{"compound": "glassy (Al₂O₃)₀.₄₈₈(MgO)₀.₂₇₂(B₂O₃)₀.₁₁₂(TiO₂)₀.₁₂₈", "method": "r2SCAN+rVV10", "remark": "a learned potential made the glass", "harmonic phonon specific heat at 100 K [J g⁻¹ K⁻¹]": 0.243, "harmonic phonon specific heat at 150 K [J g⁻¹ K⁻¹]": 0.419, "harmonic phonon specific heat at 200 K [J g⁻¹ K⁻¹]": 0.572, "harmonic phonon specific heat at 250 K [J g⁻¹ K⁻¹]": 0.698, "harmonic phonon specific heat at 300 K [J g⁻¹ K⁻¹]": 0.798, "harmonic phonon specific heat at 400 K [J g⁻¹ K⁻¹]": 0.938}
{"compound": "glassy (TiO₂)₀.₈₈(SrO)₀.₁₂", "method": "r2SCAN+rVV10", "remark": "a learned potential made the glass", "harmonic phonon specific heat at 500 K [J g⁻¹ K⁻¹]": 0.765, "harmonic phonon specific heat at 600 K [J g⁻¹ K⁻¹]": 0.793}
{"compound": "glassy Ge₁₇Te₉Se₇₄ (at.%)", "method": "r2SCAN+rVV10", "remark": "a learned potential made the glass", "harmonic phonon specific heat at 500 K [J g⁻¹ K⁻¹]": 0.297, "harmonic phonon specific heat at 600 K [J g⁻¹ K⁻¹]": 0.299}
{"compound": "glassy Sn₁₅Te₇₈Se₇ (at.%)", "method": "r2SCAN+rVV10", "remark": "a learned potential made the glass", "harmonic phonon specific heat at 500 K [J g⁻¹ K⁻¹]": 0.201, "harmonic phonon specific heat at 600 K [J g⁻¹ K⁻¹]": 0.202}
{"compound": "glassy Ge₂₈Se₅₃S₁₉ (at.%)", "method": "r2SCAN+rVV10", "remark": "a learned potential made the glass", "harmonic phonon specific heat at 500 K [J g⁻¹ K⁻¹]": 0.355, "harmonic phonon specific heat at 600 K [J g⁻¹ K⁻¹]": 0.358}
{"compound": "glassy Al₀.₅₄La₀.₄₆O₁.₂₀₆N₀.₁₉₆", "method": "r2SCAN+rVV10", "remark": "a learned potential made the glass", "harmonic phonon specific heat at 100 K [J g⁻¹ K⁻¹]": 0.184, "harmonic phonon specific heat at 150 K [J g⁻¹ K⁻¹]": 0.273, "harmonic phonon specific heat at 200 K [J g⁻¹ K⁻¹]": 0.343, "harmonic phonon specific heat at 250 K [J g⁻¹ K⁻¹]": 0.397, "harmonic phonon specific heat at 300 K [J g⁻¹ K⁻¹]": 0.438, "harmonic phonon specific heat at 400 K [J g⁻¹ K⁻¹]": 0.492}
{"compound": "melt-quenched amorphous Fe₇₅Ta₁₆W₉ (at.%)", "method": "DFT-r2SCAN", "remark": "a learned potential made the glass", "harmonic phonon specific heat at 500 K [J g⁻¹ K⁻¹]": 0.278, "harmonic phonon specific heat at 600 K [J g⁻¹ K⁻¹]": 0.280}
{"compound": "glassy (TiO₂)₀.₅₁(TeO₂)₀.₄₉", "method": "r2SCAN+rVV10", "remark": "a learned potential made the glass", "harmonic phonon specific heat at 100 K [J g⁻¹ K⁻¹]": 0.203, "harmonic phonon specific heat at 150 K [J g⁻¹ K⁻¹]": 0.301, "harmonic phonon specific heat at 200 K [J g⁻¹ K⁻¹]": 0.376, "harmonic phonon specific heat at 250 K [J g⁻¹ K⁻¹]": 0.433, "harmonic phonon specific heat at 300 K [J g⁻¹ K⁻¹]": 0.475, "harmonic phonon specific heat at 400 K [J g⁻¹ K⁻¹]": 0.529}
{"compound": "glassy Si₀.₆₉Zr₀.₂₄B₀.₀₇O₁.₁₉₆N₀.₅₁₃", "method": "r2SCAN+rVV10", "remark": "a learned potential made the glass", "harmonic phonon specific heat at 500 K [J g⁻¹ K⁻¹]": 0.790, "harmonic phonon specific heat at 600 K [J g⁻¹ K⁻¹]": 0.840}
{"compound": "glassy As₁₂Te₅₀S₃₈ (at.%)", "method": "r2SCAN+rVV10", "remark": "a learned potential made the glass", "harmonic phonon specific heat at 100 K [J g⁻¹ K⁻¹]": 0.207, "harmonic phonon specific heat at 150 K [J g⁻¹ K⁻¹]": 0.242, "harmonic phonon specific heat at 200 K [J g⁻¹ K⁻¹]": 0.260, "harmonic phonon specific heat at 250 K [J g⁻¹ K⁻¹]": 0.270, "harmonic phonon specific heat at 300 K [J g⁻¹ K⁻¹]": 0.277, "harmonic phonon specific heat at 400 K [J g⁻¹ K⁻¹]": 0.284}
{"compound": "amorphous As38Sb23Te39", "method": "r2SCAN+rVV10", "remark": "a learned potential made the glass", "harmonic phonon specific heat at 100 K [J g⁻¹ K⁻¹]": 0.183, "harmonic phonon specific heat at 150 K [J g⁻¹ K⁻¹]": 0.208, "harmonic phonon specific heat at 200 K [J g⁻¹ K⁻¹]": 0.219, "harmonic phonon specific heat at 250 K [J g⁻¹ K⁻¹]": 0.224, "harmonic phonon specific heat at 300 K [J g⁻¹ K⁻¹]": 0.227, "harmonic phonon specific heat at 400 K [J g⁻¹ K⁻¹]": 0.230}
{"compound": "amorphous Si75Al16B9 oxynitride with 55% N", "method": "r2SCAN+rVV10", "remark": "a learned potential made the glass", "harmonic phonon specific heat at 100 K [J g⁻¹ K⁻¹]": 0.200, "harmonic phonon specific heat at 150 K [J g⁻¹ K⁻¹]": 0.356, "harmonic phonon specific heat at 200 K [J g⁻¹ K⁻¹]": 0.498, "harmonic phonon specific heat at 250 K [J g⁻¹ K⁻¹]": 0.620, "harmonic phonon specific heat at 300 K [J g⁻¹ K⁻¹]": 0.724, "harmonic phonon specific heat at 400 K [J g⁻¹ K⁻¹]": 0.882}